Computed values

Sc12Co5Sn [No. 71] by r2SCAN → Weiss temperature 172 K
SrSbO2F [No. 11] by r2SCAN → specific heat cv at 298 K 0.405 kJ/(kg K)
Ba6SbSe2I3 [No. 12] by r2SCAN+rVV10 → 5p-projected electron count per Ba site in the occupied bands 6.0, band center ε_5p − EF of occupied Ba states -14.92 eV, 5s-projected electron count per Sb site in the occupied bands 1.8, band center ε_5s − EF of occupied Sb states -8.97 eV, 5p-projected electron count per Sb site in the occupied bands 5.0, band center ε_5p − EF of occupied Sb states -2.15 eV
NaCrCl4 [No. 15] by r2SCAN+U+rVV10 → μ0M 0.25 T
K2GeF8 [No. 12] by r2SCAN → NN F–F separation 1.42 angstrom, NN Ge–F separation 1.80 angstrom, NN K–F separation 2.64 angstrom
o-zirconium(IV) nitride, Si_N defect, site 4c at 0.01 0.25 0.77, in equilibrium with the phases into which the crystal would decompose by r2SCAN with HSE06 band edges (remark: further charges may be stable) → charge-state +3 formation energy (EF at the VB maximum) 1.79 eV, charge-state +2 formation energy (EF at the VB maximum) 3.76 eV, charge-state +1 formation energy (EF at the VB maximum) 5.26 eV, charge-state 0 formation energy (EF at the VB maximum) 7.25 eV
AgP15 [No. 2] by r2SCAN with spin–orbit coupling (remark: The undoped crystal's own electrons and holes change the coefficient by 10 μV/K or more up to 10¹⁸ per cm³ at 900 K, and the second set's often at heavier doping and lower temperature too. Those values hang on the gap, and on giving electrons and holes the same relaxation time. r2SCAN usually makes a gap too narrow. HSE06 gives these bands a gap of 1.64 eV) → 600 K conductivity-to-relaxation-time ratio (undoped) 9e-05 ×10¹⁸ per Ω m s, 900 K conductivity-to-relaxation-time ratio (undoped) 0.0069 ×10¹⁸ per Ω m s
Rb2IrAgH6 [No. 164] by r2SCAN → distance to the convex hull 14 meV/atom, E_coh 2.89 eV atom⁻¹, ρ 4.81 g cm⁻³, ΔHf (incl. SOC) -0.337 eV atom⁻¹
Au9In4 [No. 215] by r2SCAN → L* value 90, color coordinate a* 1, b* value 4, colour coordinate C* (CIELAB) 4
interface between Mo(110) and quartz-type SiO2(0001) by r2SCAN+rVV10 with HSE06 band edges → n-type Schottky barrier 2.05 eV [observed: Mo on SiO2 (amorphous): Schottky barrier for electrons 3.4 eV (film, 300 K, photoelectric threshold, metal into oxide, internal photoemission)]
NdRh3Si2 [P6/mmm] by r2SCAN (remark: metallic, and in good metals electrons carry most of the heat) → B/G 1.75, vl 6.14 km/s, sound velocity vT (shear mode) 3.50 km/s, vm 3.89 km/s, Debye temp. 457 K, lower limit of lattice thermal conductivity 1.1 W m-1 K-1
La4PdO7 [No. 12], CB electrons by r2SCAN with spin–orbit coupling (remark: The undoped crystal's own electrons and holes change the coefficient by 10 μV/K or more up to 10¹⁸ per cm³ at 600 K and up to 10¹⁹ at 900 K, and the second set's often at heavier doping and lower temperature too. Those values hang on the gap, and on giving electrons and holes the same relaxation time. r2SCAN usually makes a gap too narrow. HSE06 gives these bands a gap of 2.17 eV) → Seebeck coefficient α for a doping density of 1e+18/cm³ at 300 K -540 μV/K, Seebeck coefficient α for a doping density of 1e+19/cm³ at 300 K -344 μV/K, Seebeck coefficient α for a doping density of 1e+20/cm³ at 300 K -157 μV/K, Seebeck coefficient α for a doping density of 1e+21/cm³ at 300 K -35 μV/K
Li2SiS3 [No. 36] by r2SCAN+rVV10 → volume per atom 19.3 Å3/atom
Y2NiZn16 [No. 160] by r2SCAN → principal EFG component Vzz at the Ni site -1.79 ×10²¹ V/m², Ni quadrupolar asymmetry parameter ηQ 0.00, size of the Ni NMR quadrupolar coupling CQ 7.00 MHz, highest NQR transition frequency for Ni 3.50 MHz
Ca3GaGe2 [Pnma] by r2SCAN → computed band gap 0.00 eV
C28H26N4O10S2 [No. 2] by r2SCAN+rVV10 shifted to the HSE06 gap → n(0) 1.92, ε∞ 3.67, optical constant n at 589 nm 2.12, birefringence in the long-wavelength limit 0.668, Δn(589 nm) 1.080, direct-transition absorption onset at α = 1 × 10⁴ cm⁻¹ 2.63 eV
TaAu [No. 51] by PBEsol → K0 217 GPa
Be2TeSe [No. 122], V_Te defect, in the growth that favours it most by r2SCAN with HSE06 band edges → charge-state +2 formation energy (EF at the VB maximum) 0.48 eV, charge-state +1 formation energy (EF at the VB maximum) 1.95 eV, charge-state 0 formation energy (EF at the VB maximum) 3.63 eV, charge-state -1 formation energy (EF at the VB maximum) 6.31 eV, charge-state -2 formation energy (EF at the VB maximum) 8.49 eV, charge-state -3 formation energy (EF at the VB maximum) 11.86 eV
boron nitride [No. 216], B-vacancy-assisted migration of B-site Y, zinc-blende, q = -3 by r2SCAN → migration barrier in all three dimensions 4.83 eV
interface between Ag(001) and Cu2O(111) by r2SCAN+rVV10 with HSE06 band edges → n-type Schottky barrier 0.89 eV
CaInPuCl6 [No. 163] by r2SCAN+U → distance to the convex hull 32 meV/atom, ρ 3.41 g cm⁻³
MnPd15Au4 [No. 123] by r2SCAN → μ0M 0.29 T, spin polarisation P(EF) -28 %
MgZn2Se3 [No. 44], light: 450, lifetime: 1, gap: HSE06, bands: semilocal, shift: -0.1 by HSE06, with r2SCAN's spin-orbit correction and a shift set by hand (remark: with an input set by hand) → computed bandgap of the PV cell absorber 2.55 eV
Ti4WIr [No. 164] by r2SCAN → DOS at the Fermi level 1.09 per eV per atom
BaH2I [Fmmm] by r2SCAN+rVV10 → NN H–H separation 0.75 angstrom, NN Ba–H separation 2.67 angstrom, NN H–I separation 3.53 angstrom
Zr2FePtSb2 [No. 122] by PBEsol (remark: doubtful) → electron band mass 1.86 m_e
Hg5Te4S [No. 160] by r2SCAN+rVV10 → density of states at the Fermi level with spin-orbit coupling 0.016 per eV per atom
ZrNbZn4 [No. 216] by r2SCAN → NN Zn–Zn separation 2.54 angstrom, NN Nb–Zn separation 2.99 angstrom, NN Zr–Zn separation 2.99 angstrom
ScRu2Sn [No. 225], recoil-free γ-ray resonance absorption by tin-119 by r2SCAN → isomer shift at Sn nuclei (CaSnO3 or SnO2 standard) 1.27 mm/s, Mössbauer quadrupole splitting of tin 0.00 mm/s
Sc3NiCu2 [Cmmm], +3% biaxial strain in the (001) plane, other dimensions held by PET-OMat-S (machine-learned potential) → lowest zone-center optical phonon frequency (negative if imaginary) 35.79 1/cm
Nb2FeSi2 [C2/m] by r2SCAN → d ln μ/d ln V of the magnetic moment μ 6.00, B 190 GPa
Ti2NbCo4Ge4 [No. 71], +1.5% biaxial strain in the (010) plane by PET-OMAD-S (machine-learned potential) → volume per atom 13.6 Å3/atom